Computed values

1. monoclinic VFe3As4 in #6: DFT-r2SCAN Fermi-level DOS projected onto V 3d orbitals (per eV per V atom) 0.18, Fermi-level DOS projected onto Fe 3d orbitals (per eV per Fe atom) 0.25, Fermi-level DOS projected onto As 4s orbitals (per eV per As atom) 0.006, Fermi-level DOS projected onto As 4p orbitals (per eV per As atom) 0.039
2. orthorhombic BaP10 in #36, P-site Si (SiP), 4a site at (0, 0.41, 0.22): r2SCAN with HSE06 band edges (remark: further charges may be stable) free-to-bound emission linewidth at 300 K (electron capture in charge state 0) 0.35 eV
3. tetragonal Ta4AlP in #124: DFT-r2SCAN formation enthalpy -0.49 eV per atom
4. monoclinic Sm2MnTiO6 in #14: r2SCAN+U+rVV10 (remark: 4f moments left out) maximum local magnetic moment 4.15 Bohr magnetons, μ_0M_s 0.00 T, magnetic energy difference ΔE = E_other − EFM (lowest-energy other order) -3 meV per magnetic atom
5. Ruddlesden-Popper Ba2ZrO4, [110]–[001] shear strain: +6.75%: WC calculated minimum direct band gap 3.119 eV
6. LiZnP(110) covered by Cs(110): r2SCAN+rVV10 with HSE06 band edges (remark: this method failed a lab check: a barrier's change between two metals on one substrate) electron barrier height 1.24 eV, hole barrier height 0.62 eV
7. ErTl3 in Pm-3m: DFT-r2SCAN unscreened intraband plasma energy 6.69 eV, lowest plasmon excitation energy 10.83 eV, localized surface plasmon resonance quality factor −ε1/ε2 at 633 nm 1.2, percentage of solar radiation absorbed by an opaque slab 23 %, light transmittance τv of a 10 nm layer 24 %, mean imaginary part of the interband dielectric function from 800 to 2500 nm 50
8. orthorhombic LaGaO3: DFT-r2SCAN B/G 2.02, compressional wave velocity 6.43 km/s, shear wave velocity 3.51 km/s, vm 3.92 km/s, Debye temperature θD 512 K, theoretical minimum κL 1.4 W/m-K